DFT results

When Cr4GeTe8 [F-43m] is calculated with r2SCAN+rVV10, the site moments (Cr) is 3.10 μB.
We ran r2SCAN+rVV10 on YbIn2Se4 [Cccm, no. 66] and found that its electrons per atom (filled shells, Se 4p) is 4.5 and its band centre from the valence band top (filled shells, Se 4p) is -3.82 eV.
When TeO3 [Pnna, no. 52] is calculated with r2SCAN, the nearest neighbours (Te–O) is 1.92 Å.
We ran r2SCAN on Y3ScO6(10-11) [R-3, no. 148] (outermost layer half a plane of Y, subsurface O and O, from the bulk band edges) and found that its surface electron affinity is 0.26 eV.
When 121Sb Mössbauer spectroscopy of rhombohedral Ba2BiSbO6 is calculated with r2SCAN, the isomer shift against InSb (Sb) is 7.49 mm/s, the quadrupole coupling (Sb) is -0.05 mm/s, the field gradient Vzz (Sb) is 0.115 ×10²¹ V/m² and the field gradient's asymmetry (Sb) is 0.00.
We ran r2SCAN on SrMg4Pt2 [P42/mnm, no. 136] and found that its states at Fermi level with spin-orbit coupling is 0.42 per eV per atom.
When a neutral Sn vacancy (next to 2 Ge and 2 Si) in Si5Ge3Sn2 [Imm2] (30-atom cell, from the pure elements) is calculated with r2SCAN, the formation energy is 2.59 eV.
When In2PSb [Pmn21, no. 31] is calculated with PBEsol, the elastic Debye temperature is 228.1 K.
When LaMnS3 [Pnma, no. 62] is calculated with r2SCAN, the mean Bader basin volume (La) is 19.9 Å³, the mean Bader basin volume (Mn) is 10.3 Å³ and the mean Bader basin volume (S) is 23.8 Å³.
We ran r2SCAN on CaC6 [P63/mmc, no. 194] and found that its calculated band gap is 0.00 eV. In experiments on CaC6 (R-3m), the band gap is 0 eV (a metal, no gap).
When Cs2BaCl4 [I-42d, no. 122] is calculated with an estimate of Ce³⁺'s light (r2SCAN+U ΔSCF and a learned potential's force constants), the estimated Stokes shift of Ce³⁺ is 0.07 eV and the estimated width of each of Ce³⁺'s two emission bands at 300 K is 105 meV.
We ran r2SCAN on Y4Ga2O9 [P21/c, no. 14] and found that its rms displacement along one axis at 298 K (Y) is 0.069 Å, its rms displacement along one axis at 298 K (Ga) is 0.066 Å and its rms displacement along one axis at 298 K (O) is 0.085 Å.
We ran r2SCAN+rVV10 with HSE06 band edges on GdNbO4(22-1) on a Na2O(111) substrate (remark: 4f levels left out) and found that its valence offset (film less substrate) is -1.62 eV and its conduction offset (film less substrate) is -0.03 eV.
When Co4Pt [I4/m, no. 87] (spins parallel) is calculated with PBEsol, the lattice constant a is 5.650 Å, the lattice constant c is 3.576 Å, the density is 12.53 g/cm³ and the mean distance to the nearest neighbour is 2.447 Å.
When Mg2HfO4 [C2/m, no. 12] is calculated with r2SCAN, the mean electron effective mass is 0.55 m_e.
When Ti8Ga2C3N3 [P-3m1, no. 164] is calculated with r2SCAN, the states at the Fermi level per eV per atom of its element (Ti 3d) is 0.58, the states at the Fermi level per eV per atom of its element (Ga 4s) is 0.018, the states at the Fermi level per eV per atom of its element (Ga 4p) is 0.14, the states at the Fermi level per eV per atom of its element (C 2p) is 0.030 and the states at the Fermi level per eV per atom of its element (N 2p) is 0.053.
We ran r2SCAN with HSE06 band edges on Se on Cd's site in Cd2OSe [I-42d] (in the growth that favours it most) (remark: further charges may be stable) and found that its formation energy with Fermi level in mid gap is 1.56 eV.
We ran r2SCAN on Fe6GaSn [P-6m2, no. 187] (on the lattice of Fe6GaGe) and found that its mean distance to the nearest neighbour is 2.480 Å and its mean distance from the Sn site to its 12 nearest neighbours is 2.618 Å.
When alpha-quartz GeO2 [P3121] (at 300 K) is calculated with r2SCAN, the median free path (heat carriers) is 36 nm, the median speed (heat carriers) is 2.6 km/s and the median lifetime (heat carriers) is 12 ps.
We ran r2SCAN with HSE06 band edges on the point defect V(Ba) in Ba2NH [R-3m, no. 166] (in the growth that favours it most) and found that its formation energy with Fermi level at valence band top (charge +4) is -1.49 eV, its formation energy with Fermi level at valence band top (charge +3) is -0.68 eV, its formation energy with Fermi level at valence band top (charge +2) is 0.00 eV, its formation energy with Fermi level at valence band top (charge +1) is 0.87 eV, its formation energy with Fermi level at valence band top (charge 0) is 1.06 eV and its formation energy with Fermi level at valence band top (charge -2) is 4.30 eV.
We ran TASK on Nb3Ru [Pm-3n] and found that its density of states within about 0.2 eV of the Fermi level is 0.640 states/eV per atom.
We ran r2SCAN on Y3Pt12Zn [P4/mmm] and found that its formation energy is -0.88 eV/atom.
We ran r2SCAN+rVV10 on Ba2YScS5 [Cmc21] (at 300 K) and found that its lattice thermal conductivity within one 100 nm grain (a) is 2.4 W/(m K), its lattice thermal conductivity within one 100 nm grain (b) is 1.4 W/(m K) and its lattice thermal conductivity within one 100 nm grain (c) is 1.0 W/(m K).
When MgCdSeTe [R3m, no. 160] is calculated with PET-OMAD-S (machine-learned potential), the bulk modulus is 41 GPa.
When La3SiO2N3 [Fmm2, no. 42] is calculated with r2SCAN, the mean electron effective mass is 1.30 m_e.
We ran LDA on MgAl2O4 [Cmcm] (remark: doubtful: it includes the strain energy of another functional's geometry) and found that its formation energy is -3.34 eV/atom. In the lab, MgAl2O4 (spinel, Fd-3m) shows a formation enthalpy of -549.5 kcal/mol (298.15 K, activity-corrected Al-Mg melt equilibrium).
When LaNi4Zn2(100) [I4/mmm, no. 139] (9.3 Å film) is calculated with HSE03, the work function is 3.85 eV.
When Rb2CuAuH6 [I4/mmm, no. 139] is calculated with r2SCAN shifted to the HSE06 gap, the refractive index at long wavelengths is 2.23, the electronic permittivity is 4.97, the refractive index at 589 nm is 2.57, the birefringence at long wavelengths is 0.497, the birefringence at 589 nm is 0.859 and the onset of direct absorption at 1 per μm is 2.58 eV.
We ran PET-MAD-S 1.6 (machine-learned potential) on the point defect V(C)[0] (next to 1 Ge and 3 Si) in Ge5Si5C2 [P1, no. 1] (24-atom cell, from the pure elements) (remark: doubtful: a label or description may not fit the structure that was computed) and found that its formation energy is -0.33 eV.
We ran r2SCAN on ZrNiRhCu [Pmmm] and found that its shear modulus is 80.0 GPa, its Young's modulus is 210 GPa, its Poisson ratio is 0.31, its density is 9.37 g/cm³, its hydrostatic bulk modulus is 185 GPa and its universal anisotropy index is 0.32.
When LaWO5 [P21/c, no. 14] is calculated with r2SCAN+rVV10, the density is 7.62 g/cm³, the energy above competing phases is 102 meV/atom and the cohesive energy is 6.60 eV/atom.
We ran r2SCAN+rVV10 on C6H8ClNO3 [P21/c, no. 14] and found that its energy above hull is 169 meV/atom, its cohesive energy is 4.69 eV/atom and its density is 1.56 g/cm³.